| Compound | Symmetry | Case | Functional | Result |
|---|---|---|---|---|
| Mg2O8Ti3 | P63mc, hexagonal | - | r²SCAN | principal component of the electric field gradient at the titanium site 4.46 ×10²¹ V/m²; (V_xx − V_yy)/V_zz at the Ti site 0.20; size of the Ti NMR quadrupolar coupling C_Q 26.6 MHz; highest Ti NQR frequency 5.68 MHz |
| Bi2CrPd9 | P4/mmm, tetragonal | - | r2SCAN + spin-orbit coupling | anisotropy constant K -0.74 MJ/m³; magneto-crystalline anisotropy energy E_MCA -0.91 meV per magnetic atom |
| PbZnSeTe | - | sheet, two layers, parallel, Se over Zn | rVV10 | computed E_g (direct) 0.922 eV |
| Au2CaGa4Pt | R-3m, rhombohedral | - | r²SCAN | volume 20 Å³/atom |